When Cr2TiW2N5 (chromium titanium tungsten nitride) [P-6m2] (P-6m2 ordering, 0% unlike pairs) is calculated with r2SCAN (remark: doubtful: it includes the strain energy of another functional's geometry), the relative energy taking the P3m1 atomic ordering with 10% unlike-species pairs as zero is 38.85 meV atom⁻¹.